crystal; symmetry; case; theory; remark; me* [m_e]; measured
trigonal F6LiPtRb; P-31c; -; SCAN+rVV10; doubtful; 6.68; -
tetragonal NaO8W2Y; I-4; -; PBEsol; doubtful; 2.14; -
tetragonal O3W; P-421m; -1.6% strain applied along the [001] axis; LAK; doubtful; 0.43; unstrained O3W (P21/c): electron mass = 0.9 m_e (298 K, approximate value)
Ca4Zn3F14; P-62m; -; r2SCAN; -; 0.59; -
monoclinic C2H14N2O16P4Sc2; P2/c; -; r2SCAN+rVV10; -; 15.00; -
trigonal AgCs2H6Rh; P-3m1; -; OFR2; doubtful; 1.38; -
orthorhombic BrCl3Cs2Hg; Immm; -; r2SCAN+rVV10; -; 0.61; -
monoclinic Be2O10P3Rb; C2/c; -; r2SCAN; -; 0.55; -